Calculated properties

r2SCAN predicts that MnZnGa (P4/nmm) has a unit cell volume of 91.22 Å³, a number of formula units Z of 2 and a volume per atom of 15.20 Å³. HSE06 gives Cu4CdZnSn2S8 (C2) a unit cell volume of 666.9 Å³ and a number of formula units Z of 2. MACE-MPA-0 (machine-learned potential) gives Zn₄Si₃GeO₁₂ (P1̄) a unit cell volume of 177.5 Å³, a number of formula units Z of 1 and a volume per atom of 8.874 Å³. PBEsol gives Sr2LiCuP2 (Pmm2) a unit cell volume of 250.8 Å³ and a number of formula units Z of 2. r2SCAN gives AgCu₂GaS₄ (I4̄2m) a unit cell volume (16 atoms) of 307.9 Å³. PET-OMAD-S (machine-learned potential) predicts that c-ZrO₂ has a unit cell volume (Z = 4) of 129.7 Å³ and a volume per atom of 10.81 Å³. r2SCAN predicts that CoBeB (Pnma) has a unit cell volume (12 atoms) of 89.04 Å³. optPBE-vdW predicts that InBPSb (P222₁) (remark: doubtful: it relaxed to a cell whose proportions differ from the given one's by over 8%) has a unit cell volume (8 atoms) of 182.9 Å³.